Computed values

Task: estimate the r²SCAN result for Ti2Pd8As (Immm, No. 71).
Answer: states at the Fermi level 0.34 per eV per atom

Q: What does r²SCAN give for Pd6CuAl5 (Immm, No. 71)?
A: The states at the Fermi level is 0.34 per eV per atom.

Task: estimate the r²SCAN result for NiPtP (Pmn21, No. 31).
Answer: states at the Fermi level 0.37 per eV per atom

Q: What does r²SCAN give for NbVNiPt (Pmmm, No. 47)?
A: The states at the Fermi level is 0.70 per eV per atom.

Task: estimate the r²SCAN result for Pd6Ge2P (P-62m, No. 189).
Answer: states at the Fermi level 0.17 per eV per atom

Task: estimate the r²SCAN result for ZnGe13Si17P (Pm, No. 6).
Answer: states at the Fermi level 0.12 per eV per atom

Q: What does r²SCAN give for CaPtBi (Pnma, No. 62)?
A: The states at the Fermi level is 0.41 per eV per atom.

Q: What does r²SCAN give for Rh5B2 (C2/c, No. 15)?
A: The states at the Fermi level is 0.98 per eV per atom.

Q: What does r²SCAN give for Sc4Ru2RhSn (R-3m, No. 166)?
A: The states at the Fermi level is 0.31 per eV per atom.

Task: estimate the r²SCAN result for Mg15Mn (P-6m2, No. 187).
Answer: states at the Fermi level 0.38 per eV per atom

Task: estimate the r²SCAN result for Sc5Ni2Te2 (Pnma, No. 62).
Answer: states at the Fermi level 0.66 per eV per atom

Task: estimate the r2SCAN+rVV10 result for SrMnC (P4/nmm).
Answer: states at the Fermi level 0.24 per eV per atom

Task: estimate the r²SCAN result for BaPd2Zn (Pmmn, No. 59).
Answer: states at the Fermi level 0.39 per eV per atom

Q: What does r2SCAN+rVV10 give for InSb2Se (R3m)?
A: The states at the Fermi level is 0.40 per eV per atom.

Q: What does r²SCAN give for PdPt2Ag4 (R-3m, No. 166)?
A: The states at the Fermi level is 0.40 per eV per atom.

Q: What does r²SCAN give for BaAu6Zn12 (R-3m, No. 166)?
A: The states at the Fermi level is 0.27 per eV per atom.

Q: What does r2SCAN+rVV10 give for LaInBi2 (P4/mmm, No. 123)?
A: The states at the Fermi level is 0.53 per eV per atom.

Q: What does r²SCAN give for Ba12PdAu6 (R-3, No. 148)?
A: The states at the Fermi level is 0.79 per eV per atom.

Task: estimate the r²SCAN result for UNpGa (P-1).
Answer: states at the Fermi level 1.21 per eV per atom

Task: estimate the r²SCAN result for NiAuIn2 (P-3m1, No. 164).
Answer: states at the Fermi level 0.40 per eV per atom

Task: estimate the r²SCAN result for SrNiPd2In4 (R-3m).
Answer: states at the Fermi level 0.37 per eV per atom

Task: estimate the r²SCAN result for YNi2Ga3 (Cmcm, No. 63).
Answer: states at the Fermi level 0.45 per eV per atom

Task: estimate the r²SCAN result for CeIrH3 (Cmcm, No. 63).
Answer: states at the Fermi level 0.21 per eV per atom

Task: estimate the r²SCAN result for La12Co5In (Immm, No. 71).
Answer: states at the Fermi level 0.65 per eV per atom